Computed values

| compound | space group | experimental value | method | result |
|---|---|---|---|---|
| Nb6IrSi | P-4m2, no. 115 | - | r2SCAN | shear modulus 100 GPa; Young's modulus (Y) 260 GPa |
| LaZrZn17 | R3m | - | r2SCAN | shear modulus 64.7 GPa; Young's modulus (Y) 159 GPa; ν 0.23; density 7.59 g cm⁻³; B 98.6 GPa; A^U 0.02 |
| C13H10ClNO3S | P-1, no. 2 | - | r2SCAN+rVV10 | shear modulus 6.7 GPa; Young's modulus (Y) 17.3 GPa; ν 0.29; density 1.65 g cm⁻³; B 13.6 GPa; A^U 0.85 |
| V8Co | I4/mmm | - | r2SCAN | shear modulus 51 GPa |
| Al8NbMo3N16H8 | P63/mmc, no. 194 | - | PBEsol | shear modulus 52 GPa; Young's modulus (Y) 128 GPa |
| Zn2CrSbO6 | P21/m, no. 11 | - | r2SCAN+U | shear modulus 97.4 GPa; Young's modulus (Y) 252 GPa; ν 0.29; density 6.49 g cm⁻³; B 202 GPa; A^U 0.11 |
| MgBeS2 | I-42d, no. 122 | - | r2SCAN | shear modulus 36 GPa; Young's modulus (Y) 93 GPa |
| CaAl2Si2 | P63/mmc, no. 194 | - | r2SCAN | shear modulus 36.0 GPa; Young's modulus (Y) 91.2 GPa; ν 0.27; density 2.36 g cm⁻³; B 63.9 GPa; A^U 0.39 |
| Ruddlesden–Popper Sr3V2O7 | I4/mmm | - | r2SCAN+U | shear modulus 77.2 GPa; Young's modulus (Y) 196 GPa; ν 0.27; density 5.24 g cm⁻³; B 143 GPa; A^U 0.29 |
| rocksalt LaSb | - | bulk modulus 71.5 GPa | r2SCAN+rVV10 | shear modulus 33.7 GPa; Young's modulus (Y) 84.6 GPa; ν 0.25; density 6.21 g cm⁻³; B 57.4 GPa; A^U 1.4 |
| TaNi13Pd2Al4 | C2/m | - | r2SCAN | shear modulus 92 GPa; Young's modulus (Y) 240 GPa |
| YRu2Ga2C | P4/mmm, no. 123 | - | r2SCAN | shear modulus 96.3 GPa; Young's modulus (Y) 244 GPa; ν 0.27; density 8.04 g cm⁻³; B 170 GPa; A^U 0.54 |
| NaClO3 | P213, no. 198 | shear modulus 13.8 GPa (cubic, 298 K, Hill average of single-crystal constants, ultrasonic pulse), Poisson's ratio 0.271 (cubic, 298 K, Hill average of single-crystal constants, ultrasonic pulse), density 2.49 g/cm³ (single crystal, 293 K), bulk modulus 25.9 GPa (single crystal, 298 K, from single-crystal elastic constants) | r2SCAN | shear modulus 15.7 GPa; Young's modulus (Y) 40.1 GPa; ν 0.28; density 2.53 g cm⁻³; B 30.6 GPa; A^U 0.31 |
| Sc4Ir2In5 | P2/m | - | r2SCAN | shear modulus 40.9 GPa; Young's modulus (Y) 105 GPa; ν 0.28; density 8.12 g cm⁻³; B 80.0 GPa; A^U 0.41 |
| C5H5NICl | P-1, no. 2 | - | r2SCAN+rVV10 | shear modulus 3.6 GPa; Young's modulus (Y) 9.8 GPa; ν 0.35; density 2.24 g cm⁻³; B 10.3 GPa; A^U 9.8 |
| La14ScMg | P4/mmm, no. 123 | - | r2SCAN | shear modulus 15.0 GPa; Young's modulus (Y) 37.6 GPa; ν 0.25; density 5.92 g cm⁻³; B 25.2 GPa; A^U 0.95 |
| CaAu2Zn6 | P4/mmm, no. 123 | - | r2SCAN | shear modulus 26.7 GPa; Young's modulus (Y) 72.6 GPa; ν 0.36; density 8.82 g cm⁻³; B 83.2 GPa; A^U 1.4 |
| ScRh5 | Cmmm, no. 65 | - | r2SCAN | shear modulus 113 GPa; Young's modulus (Y) 289 GPa |
| SrRh2Cu4 | I4/mmm, no. 139 | - | r2SCAN | shear modulus 47.6 GPa; Young's modulus (Y) 127 GPa; ν 0.34; density 8.55 g cm⁻³; B 128 GPa; A^U 0.49 |
| Co5Rh | C2/m, no. 12 | - | r2SCAN | shear modulus 91.0 GPa; Young's modulus (Y) 239 GPa; ν 0.31; density 9.47 g cm⁻³; B 210 GPa; A^U 2.4 |
| MgCoGe | P4/nmm | - | r2SCAN | shear modulus 57 GPa; Young's modulus (Y) 141 GPa |
| Ca4FeNi2C5 | C2/m, no. 12 | - | r2SCAN | shear modulus 35.1 GPa; Young's modulus (Y) 92.0 GPa; ν 0.31; density 3.43 g cm⁻³; B 79.9 GPa; A^U 2.8 |
| Fe3Co4 | R-3, no. 148 | - | r2SCAN | shear modulus 108 GPa; Young's modulus (Y) 274 GPa |
| LiCu2AlS4 | I-4 | - | r2SCAN | shear modulus 16 GPa; Young's modulus (Y) 44 GPa |